DFT results

## intermetallic Fe7Ni [P2/m]
DFT-HSE06 results
remark: another spin order may be lower
net magnetic moment: 20.3 μB/formula unit

## intermetallic URhSn5 [P4/mmm]
DFT (LDA) results
remark: another spin order may be lower
total spin moment: 2.18 μB/formula unit

## CrAsSiO [Pmma]
PBEsol+SOC results
remark: another spin order may be lower
total spin moment: 2.38 μB/formula unit

## cesium potassium nickel fluoride (CsK2Ni3F9) [R-3m]
DFT-r2SCAN results
remark: another spin order may be lower
net magnetic moment: 2.00 μB/formula unit

## rubidium iron hafnium sulfide (RbFeHfS3) [P-1]
DFT-r2SCAN results
net moment per formula unit: 0.00 μB

## intermetallic PtCo4Al5 [P4/m]
rMGGAC results
remark: another spin order may be lower
magnetic moment per formula unit: 2.04 μB

## LuYAg2S4 [Imm2]
r2SCAN+rVV10 results
net magnetic moment: 0.00 μB per formula unit

## ε-bismuth(III) oxide
DFT-r2SCAN results
total magnetic moment: 0.00 μB per formula unit

## magnesium aluminum oxide (Mg7Al22O40) [Cm]
DFT-r2SCAN results
magnetic moment: 0.00 μB/formula unit

## CaFe2O4-type BaLa2O4
r2SCAN+rVV10 results
magnetic moment per formula unit: 0.00 μB

## ZnAl2S4 [R-3m]
r2SCANh results
magnetic moment per formula unit: 0.00 μB

## intermetallic Hf3Co2In3 [P-62m]
DFT-r2SCAN results
total magnetic moment: 0.00 μB per formula unit

## IrSi3As3 [Cmc21]
DFT-r2SCAN results
total spin moment: 0.00 μB/formula unit

## Ni2NbAl [Fm-3m]
BEEF-vdW results
net magnetic moment: 0.00 μB per formula unit

## Hf2Fe2RhPdAl2 [P-4m2]
DFT-HSE06 results
remark: another spin order may be lower
total spin moment per formula unit: 1.00 μB

## Be2PN3 [Cc]
DFT-r2SCAN results
magnetic moment per formula unit: 0.00 μB